{"compound": "monoclinic Cu2SiSe3", "space_group": "No. 9", "method": "r2SCAN meta-GGA", "isochoric molar heat capacity at 50 K [J/(mol K)]": 48.6, "isochoric molar heat capacity at 100 K [J/(mol K)]": 93.6, "isochoric molar heat capacity at 200 K [J/(mol K)]": 127.8, "isochoric molar heat capacity at 298 K [J/(mol K)]": 138.6, "isochoric molar heat capacity at 600 K [J/(mol K)]": 146.4, "isochoric molar heat capacity at 1000 K [J/(mol K)]": 148.8}
{"compound": "cubic PtCr3", "space_group": "No. 223", "method": "r2SCAN meta-GGA", "isochoric molar heat capacity at 50 K [J/(mol K)]": 20.4, "isochoric molar heat capacity at 100 K [J/(mol K)]": 56.8, "isochoric molar heat capacity at 200 K [J/(mol K)]": 85.2, "isochoric molar heat capacity at 298 K [J/(mol K)]": 92.8, "isochoric molar heat capacity at 600 K [J/(mol K)]": 98.0, "isochoric molar heat capacity at 1000 K [J/(mol K)]": 99.2}